First-principles data

Crystal  Symmetry  Method  Result
In4CuAg  Fmmm  DFT (r2SCAN)  density of states N(E) averaged over approximately EF ± 0.4 eV 0.342 states/eV per atom
MgZrRuSn  F-43m  DFT (r2SCAN)  bulk modulus B 137 GPa
Ba2AuScO6  R-3m  DFT (r2SCAN)  effective mass of electrons in the (001) plane 22 m_e
Ag2HgSiSTe3  Cm  MACE-MPA-0+D3(BJ) (machine-learned potential)  E_f -0.1 eV/atom
Ti8InSi15O47F  P1  r2SCANh  calculated band gap 4.4 eV
Rh2Ni2ZrHf2As4  Pm  DFT (r2SCAN)  average Bader charge of Hf 1.72 e; average Bader charge of Zr 1.64 e; average Bader charge of Ni -0.22 e; average Bader charge of Rh -0.67 e; average Bader charge of As -0.82 e
FeVSe4  Cm  r2SCAN+rVV10  occupation n_3d per Fe atom 6.6; barycentre of the filled part of the Fe 3d band referenced to the Fermi energy -2.83 eV; occupation n_3d per V atom 3.9; barycentre of the filled part of the V 3d band referenced to the Fermi energy -2.46 eV; occupation n_4p per Se atom 4.3; barycentre of the filled part of the Se 4p band referenced to the Fermi energy -3.48 eV
ordered Ta0.5Nb0.5VNi  Amm2  DFT (r2SCAN)  plasma energy 2.08 eV; vF,rms 1.72 ×10⁵ m/s; figure of merit ρ0λ 20.7 ×10⁻¹⁶ Ω m²; lowest free-carrier plasma energy 1.89 eV; largest principal plasma frequency 2.42 eV; resistivity × MFP along the best axis 16.0 ×10⁻¹⁶ Ω m²
Li2IrIn  F-43m  DFT (r2SCAN)  resistivity temperature coefficient α at 300 K 0.37 % per K; volume resistivity at 77 K 1.4 micro-ohm cm; lowest 8 nm nanowire resistivity among the three axes at 300 K 25 micro-ohm cm; 300 K current-weighted mean free path of conduction electrons 16 nm; Drude relaxation time at 300 K 17 fs; κel at 300 K from the Wiedemann–Franz relation 95 W/mK
RuVNb2  P4/mmm  DFT (r2SCAN)  bare conduction-electron plasma energy Ep 5.30 eV; minimum unscreened ħω_p over polarizations 4.58 eV; lowest plasmon energy 10.89 eV; plasmonic figure of merit −ε′/ε″ at 633 nm 0.11; αs (opaque sample) 36 %; visible light transmittance of a 10 nm film 18 %
Al4FeMn  P4/mmm  r2SCAN+rVV10  net magnetization 0.0 μB per atom
Ba2Mg12In5  R-3m  DFT (r2SCAN)  g(EF) 0.31 per eV per atom